Calculated properties

TlPdBr3 (space group C2/c) / r²SCAN+rVV10 / energy above the convex hull 27 meV atom⁻¹ / crystal binding energy relative to isolated atoms 2.85 eV per atom / ρ 6.10 g/cm^3 / E_form (SOC) -0.563 eV per atom